First-principles data

LiNpO4 (R-3m) was studied in r2SCAN meta-GGA, where its unit cell volume (hexagonal axes, Z = 3) equals 201.6 Å³ and its volume per atom equals 11.20 Å³. CNNbW (Pm) was studied in DFT-LDA, where its unit cell volume equals 89.82 Å³ and its number of formula units Z equals 2. AgPbRhS4 (Imma) was studied in DFT (PBEsol), where its unit cell volume equals 578.4 Å³, its number of atoms in the cell equals 28 and its volume per atom equals 20.66 Å³. Within r2SCAN meta-GGA, potassium metaaluminate (KAlO2) (I-42d) is found to have a volume of the unit cell (Z = 4) of 229.6 Å³ and a volume per atom of 14.35 Å³. Within r2SCAN meta-GGA, N4Sc3Ti (Cmmm) is found to have a unit cell volume (Z = 2) of 172.5 Å³. Within DFT (PBEsol), GeSi3Ti4 (P2/m) is found to have a volume of the unit cell of 116.7 Å³ and a number of formula units Z of 1. LaMoN3 (Ama2) was studied in WC, where its volume of the unit cell (20 atoms) equals 323.6 Å³. LiMgPtPb (F-43m) was studied in DFT (PBEsol), where its unit cell volume equals 283.1 Å³ and its number of atoms in the cell equals 16. Within DFT (PBE), MoNbSi4 (Cmmm) is found to have a cell volume (12 atoms) of 170.2 Å³. Within HSE06 hybrid DFT, CoPt4Ni (P4/mmm) is found to have a conventional cell volume (6 atoms) of 85.62 Å³ and a volume per atom of 14.27 Å³. Within r2SCAN meta-GGA, Ba2MoO6Sr (C2/m) is found to have a unit cell volume of 315.4 Å³ and a number of formula units Z of 2. low cristobalite (silicon dioxide) was studied in CHGNet 0.3.0 (machine-learned potential), where its volume of the unit cell (12 atoms) equals 186.3 Å³. trigonal tellurium was studied in DFT (PBEsol), where its unit cell volume equals 96.20 Å³ and its number of atoms in the cell equals 3. Within SevenNet-l3i5 (machine-learned potential), Hf3TiZn4 (Im-3m) is found to have a volume of the unit cell of 280.5 Å³ and a number of formula units Z of 2. Cs2Rb2AgAuP2 (C2) was studied in BLYP, where its volume of the unit cell equals 581.0 Å³, its number of atoms in the cell equals 16 and its volume per atom equals 36.32 Å³. Ge2MoO6 (C2/c) was studied in r2SCAN+U+rVV10, where its unit cell volume equals 467.6 Å³, its number of formula units Z equals 4 and its volume per atom equals 12.99 Å³. Cl4FeLi (I-4) was studied in HSE06 hybrid DFT (remark: doubtful: it relaxed to a cell whose proportions differ from the given one's by over 8%), where its cell volume V (Z = 2) equals 367.0 Å³. Within SevenNet-0 (machine-learned potential), Li2Na2SeTe (R3m) is found to have a volume of the conventional unit cell (hexagonal axes) of 460.0 Å³ and a number of formula units Z of 3. Within optB86b-vdW, Bi2Tl (P-3m1) is found to have a cell volume (Z = 1) of 103.2 Å³ and a volume per atom of 34.39 Å³. calcium monoaluminate (CaAl2O4) (Fd-3m) was studied in r2SCAN meta-GGA, where its unit cell volume (Z = 8) equals 602.6 Å³. Within DFT (PBEsol), Ag2Ba2CaS4 (C2/m) is found to have a volume of the conventional unit cell of 423.6 Å³ and a number of formula units Z of 2. Within DFT (PBEsol), Al6Cu5Pt (Cmmm) is found to have a cell volume of 314.2 Å³ and a number of atoms in the cell of 24. NaO4PtRh (Pnma) was studied in r2SCAN meta-GGA, where its unit cell volume (Z = 4) equals 301.0 Å³. monoclinic gallium sesquisulfide (Cc) was studied in r2SCAN+rVV10, where its unit cell volume (Z = 4) equals 428.6 Å³ and its volume per atom equals 21.43 Å³.